When In [R-3m] is calculated with PBE+D3, the unit cell volume (hexagonal axes) is 81.44 Å³ and the number of atoms in the cell is 3.
We ran r2SCAN+rVV10 on GeSe [Amm2] and found that its unit cell volume (Z = 6) is 286.6 Å³.
When SiGe [I-4m2] is calculated with PET-OMAD-S (machine-learned potential), the unit cell volume is 66.51 Å³ and the number of formula units Z is 2.
When BeTlNaF4 [P21/m] is calculated with r2SCAN+rVV10, the unit cell volume is 191.1 Å³ and the number of atoms in the cell is 14.
When CuPS3 [P-1] is calculated with PET-MAD-S 1.6 (machine-learned potential), the unit cell volume (Z = 4) is 447.6 Å³.
We ran r2SCAN on Pb3Sn4InCo4 [Amm2] and found that its unit cell volume (24 atoms) is 456.4 Å³.
When TaRuNa2O6 [P21/c] is calculated with r2SCAN+rVV10, the unit cell volume (20 atoms) is 222.8 Å³.
When ordered In0.875Ga0.125P0.625As0.375 [P3m1] is calculated with SOGGA, the unit cell volume (16 atoms) is 407.0 Å³.
When MgPbSeTe [P2/m] is calculated with vdW-DF2, the unit cell volume (Z = 2) is 250.0 Å³ and the volume per atom is 31.25 Å³.
We ran r2SCAN on GaIn5Y2 [Pbam] and found that its unit cell volume is 380.0 Å³ and its number of formula units Z is 2.
When Ga4NP3 [P3m1] is calculated with GFN1-xTB (tight binding), the unit cell volume is 162.6 Å³ and the number of formula units Z is 1.
We ran HSE06 on CoPS [Pmn21] and found that its unit cell volume (Z = 2) is 79.66 Å³.
We ran r2SCAN+U+rVV10 on Ag6CuCl12 [P-1] and found that its unit cell volume is 441.2 Å³ and its number of atoms in the cell is 19.
When Ag4CuCo3 [P3m1] is calculated with rVV10, the unit cell volume is 119.0 Å³, the number of atoms in the cell is 8 and the volume per atom is 14.88 Å³.
We ran r2SCAN+rVV10 on K4PtTeSe4 [Pmmm] and found that its unit cell volume is 284.5 Å³, its number of atoms in the cell is 10 and its volume per atom is 28.45 Å³.
We ran PBE on Sn2Ag3Ni3 [P-4m2] and found that its unit cell volume (8 atoms) is 127.6 Å³.